DFT results

r²SCAN run on RhRuS4 [P21/c] finished: states at the Fermi level per eV per atom of its element (Rh 4d) = 0.69, states at the Fermi level per eV per atom of its element (Ru 4d) = 0.24, states at the Fermi level per eV per atom of its element (S 3p) = 0.19
r²SCAN run on tetragonal Ga16Pd3Sc4 [P4/mmm, No. 123] finished: states at the Fermi level per eV per atom of its element (Sc 3d) = 0.37, states at the Fermi level per eV per atom of its element (Pd 4d) = 0.13, states at the Fermi level per eV per atom of its element (Ga 4s) = 0.072, states at the Fermi level per eV per atom of its element (Ga 4p) = 0.13
r²SCAN run on tetragonal AlRuY2C [P4/mmm, No. 123] finished: states at the Fermi level per eV per atom of its element (Y 4d) = 0.40, states at the Fermi level per eV per atom of its element (Ru 4d) = 0.73, states at the Fermi level per eV per atom of its element (Al 3p) = 0.38, states at the Fermi level per eV per atom of its element (C 2p) = 0.17
r²SCAN run on monoclinic Rh5La7 [C2/m, No. 12] finished: states at the Fermi level per eV per atom of its element (La 5d) = 0.68, states at the Fermi level per eV per atom of its element (La 4f) = 0.063, states at the Fermi level per eV per atom of its element (Rh 4d) = 0.13
r²SCAN run on orthorhombic Al3Ag5Sr2 [Ibam, No. 72] finished: states at the Fermi level per eV per atom of its element (Sr 4d) = 0.47, states at the Fermi level per eV per atom of its element (Ag 4d) = 0.048, states at the Fermi level per eV per atom of its element (Al 3p) = 0.59
r²SCAN run on rhombohedral PdNi2CoSc4 [R-3m, No. 166] finished: states at the Fermi level per eV per atom of its element (Sc 3d) = 0.40, states at the Fermi level per eV per atom of its element (Co 3d) = 0.19, states at the Fermi level per eV per atom of its element (Ni 3d) = 0.39, states at the Fermi level per eV per atom of its element (Pd 4d) = 0.20
r²SCAN run on V2MoCr [R-3m] finished: states at the Fermi level per eV per atom of its element (V 3d) = 0.65, states at the Fermi level per eV per atom of its element (Mo 4d) = 0.48, states at the Fermi level per eV per atom of its element (Cr 3d) = 0.78
r²SCAN run on hexagonal NiS [P63/m, No. 176] finished: states at the Fermi level per eV per atom of its element (Ni 3d) = 0.60, states at the Fermi level per eV per atom of its element (S 3p) = 0.32